Computed values

TaNbSi2As2 (P4mm, #99) by r2SCAN => ε2 at 3 eV excluding the intraband (Drude) term 26, ε2 at 5 eV excluding the intraband (Drude) term 16
HfIr2Zn (Fm-3m, #225) by r2SCAN => ε2 at 0.5 eV excluding the intraband (Drude) term 48, ε2 at 0.75 eV excluding the intraband (Drude) term 45, ε2 at 1 eV excluding the intraband (Drude) term 42, ε2 at 1.25 eV excluding the intraband (Drude) term 40, ε2 at 1.5 eV excluding the intraband (Drude) term 39, ε2 at 2 eV excluding the intraband (Drude) term 24
La2Ir3ZnSn4 (P-4m2, #115) by r2SCAN => ε2 at 0.5 eV excluding the intraband (Drude) term 58, ε2 at 0.75 eV excluding the intraband (Drude) term 41, ε2 at 1 eV excluding the intraband (Drude) term 27, ε2 at 1.25 eV excluding the intraband (Drude) term 27, ε2 at 1.5 eV excluding the intraband (Drude) term 17, ε2 at 2 eV excluding the intraband (Drude) term 14
Mo3Ru2N (P4132, #213) by r2SCAN => ε2 at 0.5 eV excluding the intraband (Drude) term 164, ε2 at 0.75 eV excluding the intraband (Drude) term 98, ε2 at 1 eV excluding the intraband (Drude) term 80, ε2 at 1.25 eV excluding the intraband (Drude) term 59, ε2 at 1.5 eV excluding the intraband (Drude) term 51, ε2 at 2 eV excluding the intraband (Drude) term 42
CaRhZn11 (C2/m) by r2SCAN => ε2 at 0.5 eV excluding the intraband (Drude) term 138, ε2 at 0.75 eV excluding the intraband (Drude) term 77, ε2 at 1 eV excluding the intraband (Drude) term 54, ε2 at 1.25 eV excluding the intraband (Drude) term 38, ε2 at 1.5 eV excluding the intraband (Drude) term 29, ε2 at 2 eV excluding the intraband (Drude) term 18
Sr4GaAl (P4/mmm, #123) by r2SCAN => ε2 at 0.5 eV excluding the intraband (Drude) term 44, ε2 at 0.75 eV excluding the intraband (Drude) term 44, ε2 at 1 eV excluding the intraband (Drude) term 31, ε2 at 1.25 eV excluding the intraband (Drude) term 19, ε2 at 1.5 eV excluding the intraband (Drude) term 15, ε2 at 2 eV excluding the intraband (Drude) term 7.4
Hf3Ge2P (Immm) by r2SCAN => ε2 at 0.5 eV excluding the intraband (Drude) term 26, ε2 at 0.75 eV excluding the intraband (Drude) term 18, ε2 at 1 eV excluding the intraband (Drude) term 13, ε2 at 1.25 eV excluding the intraband (Drude) term 13, ε2 at 1.5 eV excluding the intraband (Drude) term 14, ε2 at 2 eV excluding the intraband (Drude) term 17
CaPt2In (P63/mmc, #194) by r2SCAN => ε2 at 0.5 eV excluding the intraband (Drude) term 75, ε2 at 0.75 eV excluding the intraband (Drude) term 59, ε2 at 1 eV excluding the intraband (Drude) term 39, ε2 at 1.25 eV excluding the intraband (Drude) term 22, ε2 at 1.5 eV excluding the intraband (Drude) term 15, ε2 at 2 eV excluding the intraband (Drude) term 11